Calculated properties

Within r2SCAN+U+rVV10, chervetite (lead pyrovanadate) is found to have a volume of the conventional unit cell of 642.8 Å³, a number of atoms in the cell of 44 and a volume per atom of 14.61 Å³.
Within vdW-DF-cx, CsCl-type MgAg is found to have a conventional cell volume of 35.80 Å³ and a number of atoms in the cell of 2.
Mg2BeS3 [Cc] was studied in DFT-PBEsol, where its volume of the unit cell equals 464.9 Å³ and its number of formula units Z equals 4.
Within DFT (LDA), trigonal MgZn$_{3}$S$_{2}$Se$_{2}$ [P3m1] is found to have a cell volume (8 atoms) of 168.8 Å³.
Within r2SCAN+rVV10, trigonal Ti$_{5}$TaAl$_{2}$C$_{4}$ [P$\bar{3}$m1] is found to have a unit-cell volume of 153.2 Å³ and a number of atoms in the cell of 12.
Ga5N3As2 [R3m] was studied in hybrid DFT (HSE06), where its volume of the conventional unit cell (hexagonal axes) equals 464.4 Å³, its number of atoms in the cell equals 30 and its volume per atom equals 15.48 Å³.
Within SevenNet-0 (machine-learned potential), hexagonal IrPtAu$_{2}$ [P$\bar{6}$m2] is found to have a unit-cell volume (4 atoms) of 65.39 Å³.
tetragonal CdSnO$_{2}$ [P4/mmm] was studied in DFT-PBE, where its unit cell volume equals 60.70 Å³ and its number of formula units Z equals 1.
monoclinic Na$_{2}$ZnGeO$_{4}$ [C2/m] was studied in DFT-PBE, where its unit cell volume (16 atoms) equals 172.9 Å³.
Within DFT (r2SCAN), SnSi3Se8 [C2] is found to have a volume of the unit cell of 673.3 Å³ and a number of formula units Z of 2.
monoclinic Sr$_{3}$Ga$_{2}$O$_{6}$ [P2$_{1}$] was studied in DFT (r2SCAN), where its unit-cell volume equals 355.3 Å³ and its number of atoms in the cell equals 22.
CePuO5 [C2/c] was studied in r2SCAN+U, where its cell volume equals 448.3 Å³ and its number of atoms in the cell equals 28.
tetragonal TaMnRh$_{6}$ [P4/mmm] was studied in DFT-PBEsol, where its unit-cell volume equals 110.2 Å³ and its number of formula units Z equals 1.
Within DFT-PBE, rhombohedral ScAlN$_{2}$ [R3m] is found to have a unit cell volume (hexagonal axes, 12 atoms) of 151.7 Å³.
Within r2SCAN+rVV10, monoclinic K$_{2}$ZnZrSe$_{3}$S [Cm] is found to have a unit cell volume (16 atoms) of 405.0 Å³.
Within r2SCAN+SOC, SbRh3 [Pm-3m] is found to have a cell volume of 60.64 Å³ and a number of formula units Z of 1.
cubic RhAgCuAl [F$\bar{4}$3m] was studied in SevenNet-0 (machine-learned potential), where its cell volume V equals 232.3 Å³, its number of formula units Z equals 4 and its volume per atom equals 14.52 Å³.
Within r2SCAN+rVV10, Cs2RbCrF6 [Fm-3m] is found to have a unit cell volume (40 atoms) of 752.3 Å³.
Within PET-OMAD-S (machine-learned potential), tetragonal Sr$_{2}$MgCrO$_{6}$ [I4/m] is found to have a volume of the unit cell of 226.8 Å³ and a number of atoms in the cell of 20.
HfGe3O8 [Cmmm] was studied in DFT-PBEsol, where its volume of the unit cell (Z = 2) equals 245.1 Å³.
monoclinic Ga$_{6}$AlInAs$_{7}$Sb [Cm] was studied in PET-OMat-S (machine-learned potential), where its unit cell volume equals 806.7 Å³ and its number of formula units Z equals 2.
Within DFT (r2SCAN), trigonal Ti$_{2}$TaN$_{3}$ [P$\bar{3}$m1] is found to have a conventional cell volume (Z = 1) of 59.28 Å³.
tetragonal Sc$_{2}$NbZn [P4/mmm] was studied in DFT (r2SCAN), where its conventional cell volume (4 atoms) equals 78.09 Å³.
Within DFT-PBE, rhombohedral Co$_{3}$InSi$_{6}$ [R$\bar{3}$m] is found to have a volume of the unit cell (hexagonal axes, 30 atoms) of 429.0 Å³ and a volume per atom of 14.30 Å³.